Simulation summary

Crystal  Symmetry  System  Method  Result
titanium niobium carbide TiNbC₂  R3̄m  -  G0W0@r2SCAN  lifetime of electrons at 2 eV by G0W0 9.1 fs; inelastic mean free path of electrons at 2 eV by G0W0 4.4 nm; inelastic mean free path of electrons at 5 eV by G0W0 1.1 nm; lifetime of holes at 2 eV by G0W0 13.2 fs; inelastic mean free path of holes at 2 eV by G0W0 9.6 nm
aluminum diboride  Cmcm  -  G0W0@r2SCAN  lifetime of electrons at 2 eV by G0W0 11.1 fs; inelastic mean free path of electrons at 2 eV by G0W0 10.9 nm; inelastic mean free path of electrons at 5 eV by G0W0 2.6 nm; lifetime of holes at 2 eV by G0W0 10.2 fs; inelastic mean free path of holes at 2 eV by G0W0 7.6 nm
thallium telluride TlTe₃  Im3̄m  -  G0W0@r2SCAN  lifetime of electrons at 2 eV by G0W0 4.6 fs; inelastic mean free path of electrons at 2 eV by G0W0 5.0 nm; inelastic mean free path of electrons at 5 eV by G0W0 2.5 nm; lifetime of holes at 2 eV by G0W0 5.5 fs; inelastic mean free path of holes at 2 eV by G0W0 5.0 nm
Mn-Co-Ni compound Mn₂CoNi  Fm3̄m  start: r²SCAN  G0W0@r2SCAN  lifetime of electrons at 2 eV by G0W0 12.7 fs; inelastic mean free path of electrons at 2 eV by G0W0 4.5 nm; lifetime of holes at 2 eV by G0W0 4.9 fs; inelastic mean free path of holes at 2 eV by G0W0 0.9 nm; inelastic mean free path of electrons at 5 eV by G0W0 0.9 nm; ratio of majority to minority electrons' paths at 2 eV by G0W0 5.3
Sr-Au-In compound Sr₂AuIn₃  Cm  -  G0W0@r2SCAN  lifetime of electrons at 2 eV by G0W0 6.5 fs; inelastic mean free path of electrons at 2 eV by G0W0 2.5 nm; inelastic mean free path of electrons at 5 eV by G0W0 0.8 nm; lifetime of holes at 2 eV by G0W0 3.7 fs; inelastic mean free path of holes at 2 eV by G0W0 2.3 nm